r²SCAN predicts that NaHfS$_2$ (P6$_3$/mmc) has a plasma frequency along a of 1.56 eV, a plasma frequency along b of 1.56 eV and a plasma frequency along c of 0.99 eV. r²SCAN predicts that 3R-NbS$_2$ has a plasma frequency along a of 3.49 eV, a plasma frequency along b of 3.49 eV and a plasma frequency along c of 0.56 eV.